Simulation summary

Task: estimate the HSE06 result for Ba2 Mn1 O3 in C2/c.
Answer: calculated band gap 3.17 eV

Q: What does PBEsol give for Al2 C2 Ta1 in Immm (under an applied pressure of 1.5 GPa)?
A: The calculated band gap is 0.00 eV.